DFT results

Task: estimate the r2SCAN+rVV10 result for PdSbTe (space group P21/c).
Answer: small-sphere absorption in water over the 400–700 nm range 14 μm²/μm³ and small-sphere absorption in water over the 700–1350 nm range 5.6 μm²/μm³